Within r2SCAN, a small hole polaron in huntite-type HoAl<sub>3</sub>(BO<sub>3</sub>)<sub>4</sub> is found to have an energy gain upon self-trapping of 1.00 eV, a level energy relative to the VBM (E − E<sub>VBM</sub>) of 2.43 eV and an energy cost of the lattice distortion of 1.43 eV. Within r2SCAN, an excess electron self-trapped as a small polaron in CuGaOS in #14 (remark: no self-trapped carrier was found) is found to have an energy gain upon self-trapping of 0.00 eV. Within r2SCAN+rVV10, a small hole polaron in skippenite (Bi<sub>2</sub>TeSe<sub>2</sub>) in #166 (remark: no self-trapped carrier was found) is found to have an energy gain upon self-trapping of 0.00 eV. Within r2SCAN+rVV10, an excess electron self-trapped as a small polaron in Ag<sub>2</sub>CdGeTe<sub>3</sub>Se in #8 (remark: no self-trapped carrier was found) is found to have an energy gain upon self-trapping of 0.00 eV. Within r2SCAN, a self-trapped hole in La2O2(O2) in C2/m is found to have an energy gain upon self-trapping of 0.96 eV, a level energy relative to the VBM (E − E<sub>VBM</sub>) of 2.10 eV, an energy cost of the lattice distortion of 1.14 eV and a hopping barrier of 0.33 eV. A small hole polaron in olivine-type Ca<sub>2</sub>SiSe<sub>4</sub> was studied in r2SCAN+rVV10, where its energy gain upon self-trapping equals 0.12 eV, its level energy relative to the VBM (E − E<sub>VBM</sub>) equals 0.66 eV and its energy cost of the lattice distortion equals 0.54 eV. A self-trapped electron in scheelite-type KTcO4 in I41/a was studied in r2SCAN, where its energy gain upon self-trapping equals 0.62 eV, its level depth from the CBM (E<sub>CBM</sub> − E) equals 1.52 eV, its energy cost of the lattice distortion equals 0.90 eV and its hopping barrier equals 0.24 eV. Within r2SCAN, an excess electron self-trapped as a small polaron in ScO<sub>2</sub> in #12 is found to have an energy gain upon self-trapping of 2.11 eV, a level depth from the CBM (E<sub>CBM</sub> − E) of 3.75 eV, an energy cost of the lattice distortion of 1.64 eV and a hopping barrier of 0.90 eV. Within r2SCAN+rVV10, a self-trapped hole in Cs2LiScCl6 in R-3m is found to have an energy gain upon self-trapping of 0.81 eV, a level energy relative to the VBM (E − E<sub>VBM</sub>) of 2.53 eV and an energy cost of the lattice distortion of 1.72 eV. A self-trapped electron in Na2HgO2 in I4/mmm was studied in r2SCAN (remark: no self-trapped carrier was found), where its energy gain upon self-trapping equals 0.00 eV. A small hole polaron in orthorhombic ZnSiN<sub>2</sub> in #33 was studied in r2SCAN (remark: no self-trapped carrier was found), where its energy gain upon self-trapping equals 0.00 eV. Within r2SCAN+rVV10, an excess electron self-trapped as a small polaron in InBr<sub>3</sub> in #148 is found to have an energy gain upon self-trapping of 0.37 eV, a level depth from the CBM (E<sub>CBM</sub> − E) of 1.23 eV, an energy cost of the lattice distortion of 0.86 eV and a hopping barrier of 0.27 eV.